DFT results

## La3YAu4Si4 [C2/m, no. 12]
HSE results
formation energy: -0.91 eV/atom

## ZrV2O5 [P21/c]
HSE results
formation energy: -3.05 eV/atom

## Ga3Mo2S7 [P-6, no. 174]
r²SCAN results
formation energy: -0.87 eV/atom

## SrZnGeSe4 [Ama2, no. 40]
GGA-PBEsol results
formation energy: -0.90 eV/atom

## BaNiPuSe3 [Cmcm, no. 63]
r²SCAN+rVV10 results
formation energy: -1.65 eV/atom

## CdTiSiO5 [C2/c, no. 15]
r²SCAN results
formation energy: -2.72 eV/atom

## ZrWC2 [P4/mmm]
r²SCAN results
formation energy: -0.35 eV/atom

## CaMoO3 [Pnma, no. 62]
r²SCAN+U results
formation energy: -2.64 eV/atom
measured: formation enthalpy -296 kcal/mol, or -2.57 eV/atom (298 K)

## Ba2Zr3O8 [C2/m, no. 12]
r²SCAN results
formation energy: -3.54 eV/atom

## La4GeSeS2 [P2/m, no. 10]
r²SCAN+rVV10 results
formation energy: -2.09 eV/atom

## Ca4H3F5 [P-43m, no. 215]
GGA-PBEsol results
formation energy: -2.67 eV/atom

## Zr2PdCu2 [I4/mmm, no. 139]
GGA-PBEsol results
formation energy: -0.30 eV/atom

## Y2SiSe [I4_1/amd, no. 141]
r²SCAN results
formation energy: -1.53 eV/atom

## AlH3 [Immm, no. 71]
r²SCAN+D3(BJ) results
formation energy: -0.04 eV/atom
measured: AlH3 (R-3c): formation enthalpy -12 kJ/mol (298 K, calorimetry)

## Zr2W3B3 [Cmcm, no. 63]
r²SCAN results
formation energy: -0.47 eV/atom

## MgCo2RhC [P4/mmm]
r²SCAN results
formation energy: -0.09 eV/atom

## Tl3ThSb3Se8 [R-3m, no. 166]
r²SCAN+rVV10 results
formation energy: -0.69 eV/atom

## ZrPd2Zn [Fm-3m]
r²SCAN results
formation energy: -0.67 eV/atom

## SrMg2O3 [P-3m1, no. 164]
r²SCAN results
formation energy: -2.79 eV/atom

## TaCr4Ga [F-43m, no. 216]
r²SCAN results
formation energy: 0.16 eV/atom

## CrRh [Pmma]
SCAN results
remark: doubtful: it includes the strain energy of another functional's geometry
formation energy: 0.04 eV/atom

## Ba4Rh6O19 [I23, no. 197]
r²SCAN results
formation energy: -1.46 eV/atom

## Sc3OsC4 [Immm]
r²SCAN+rVV10 results
formation energy: -0.57 eV/atom

## Hg5MgS4Te2 [P3m1, no. 156]
HSE results
formation energy: -0.43 eV/atom

## Sc4Ni2InSi4 [C2/m, no. 12]
r²SCAN results
formation energy: -0.83 eV/atom

## SnHg2ZnTe4 [P3m1, no. 156]
GGA-PBEsol results
formation energy: -0.13 eV/atom

## La2Th2Pu [I4/mmm, no. 139]
r²SCAN+rVV10 results
formation energy: -0.01 eV/atom

## YRh4Zn3 [P4/mmm]
r²SCAN results
formation energy: -0.55 eV/atom

## 1T-ZrS2
r²SCAN+D4 results
formation energy: -1.80 eV/atom
measured: formation enthalpy -577.4 kJ/mol (hexagonal, 298 K)

## La2AgAl3 [P63/mmc]
r²SCAN results
formation energy: -0.48 eV/atom

## Cu2GeSTe2 [Imm2, no. 44]
r²SCAN+SOC results
remark: doubtful: it includes the strain energy of another functional's geometry
formation energy: -0.17 eV/atom

## La6CoRh2Ir [R3, no. 146]
r²SCAN results
formation energy: -0.49 eV/atom